DFT results

rhombohedral SrPd2Ge (space group No. 166) | DFT (r2SCAN) | net magnetic moment 0.00 μB per atom
monoclinic Sc4Fe2AlSi3 (space group No. 8) | DFT (r2SCAN) | net magnetic moment 0.00 μB per atom
hexagonal PdCu5 (space group No. 187) | DFT (PBE) | net magnetic moment 0.00 μB per atom
KAu3S2 (space group P-3m1) | r²SCAN+rVV10 | net magnetic moment 0.00 μB per atom
SrTl5 (space group Cmmm) | DFT (PBEsol) | net magnetic moment 0.00 μB per atom
orthorhombic MnCr2I6 (space group No. 58) | r²SCAN+U+rVV10 (remark: the magnetic order is undecided) | net magnetic moment 0.33 μB per atom
cubic Rb3Rh (space group No. 225) | r²SCANh | net magnetic moment 0.00 μB per atom
KCoIO6 (space group P312) | r²SCAN+U (remark: the magnetic order is undecided) | net magnetic moment 0.11 μB per atom
orthorhombic BaHo2S4 (space group No. 62) | r²SCAN+rVV10 (remark: 4f moments left out) | net magnetic moment 0.00 μB per atom
hexagonal Hf2PbS (space group No. 187) | DFT (r2SCAN) | net magnetic moment 0.00 μB per atom
monoclinic Sn2OF2 (space group No. 12) | HSE06+D3 | net magnetic moment 0.00 μB per atom
NaLiMn3S4 (space group P-42m) | DFT (r2SCAN) | net magnetic moment 0.00 μB per atom
monoclinic BaFeCuAs2 (space group No. 14) | DFT (r2SCAN) | net magnetic moment 0.00 μB per atom
YAuGe (space group Imm2) | DFT (r2SCAN) | net magnetic moment 0.00 μB per atom
orthorhombic NaSi2N3 (space group No. 36) | hybrid DFT (HSE06) | net magnetic moment 0.00 μB per atom
orthorhombic Rb2HgS2 (space group No. 55) | r²SCAN+rVV10 | net magnetic moment 0.00 μB per atom
CsLaCdTe3 (space group Cmcm) | HSEsol | net magnetic moment 0.00 μB per atom
NbSiAs (space group P4/nmm) | r²SCAN+rVV10 | net magnetic moment 0.00 μB per atom
hexagonal YNi3Rh2 (space group No. 191) | rSCAN | net magnetic moment 0.42 μB per atom
orthorhombic Sr2ZnP2 (space group No. 59) | DFT (r2SCAN) | net magnetic moment 0.00 μB per atom
Mg(NO3)2·2H2O (space group P21/c) | r²SCAN+rVV10 | net magnetic moment 0.00 μB per atom
triclinic ordered AgTe0.25S1.75 (space group No. 1) | DFT (r2SCAN) | net magnetic moment 0.00 μB per atom
orthorhombic CeCoCu (space group No. 62) | DFT (r2SCAN) | net magnetic moment 0.00 μB per atom
trigonal Ba2MgF6 (space group No. 164) | hybrid DFT (HSE06) | net magnetic moment 0.00 μB per atom